{"compound": "Na₃Sc₂InS₆", "space_group": "C2/m", "method": "r2SCAN", "electron occupation of the 3d subshell per scandium atom": 1.5, "electron occupation of the 5s subshell per indium atom": 0.9, "centroid of the occupied In 5s PDOS (E_VBM = 0) [eV]": -5.93, "electron occupation of the 5p subshell per indium atom": 1.6, "electron occupation of the 3p subshell per sulfur atom": 5.0, "centroid of the occupied S 3p PDOS (E_VBM = 0) [eV]": -1.75}
{"compound": "EuGaTeO₆", "space_group": "P312", "method": "r2SCAN", "electron occupation of the 2p subshell per oxygen atom": 4.9, "centroid of the occupied O 2p PDOS (E_VBM = 0) [eV]": -2.30}
{"compound": "In2Ga5Al", "space_group": "P-1", "method": "r2SCAN", "electron occupation of the 5s subshell per indium atom": 1.2, "centroid of the occupied In 5s PDOS (E_F = 0) [eV]": -4.77, "electron occupation of the 5p subshell per indium atom": 1.6, "centroid of the occupied In 5p PDOS (E_F = 0) [eV]": -3.90, "electron occupation of the 4s subshell per gallium atom": 1.2, "centroid of the occupied Ga 4s PDOS (E_F = 0) [eV]": -5.75}
{"compound": "NaPdF3", "space_group": "P21/m", "method": "r2SCAN", "electron occupation of the 4d subshell per palladium atom": 8.4, "centroid of the occupied Pd 4d PDOS (E_VBM = 0) [eV]": -1.92, "electron occupation of the 2p subshell per fluorine atom": 5.6, "centroid of the occupied F 2p PDOS (E_VBM = 0) [eV]": -4.75}